DFT results

formula; symmetry; theory; result
Mg3HfZr2Ir3Al3; Imm2; HSE06 hybrid DFT; volume of the conventional unit cell (24 atoms) 392.6 Å³
EuPt2Se3; P41212; PBE+U; volume of the conventional unit cell (24 atoms) 643.0 Å³
PrMgCo4; F-43m; r2SCAN meta-GGA; "volume of the conventional unit cell 362.9 Å³; number of formula units Z 4; volume per atom 15.12 Å³"
C20H20Br4I2N4; P-1; r2SCAN+rVV10; volume of the conventional unit cell (50 atoms) 591.0 Å³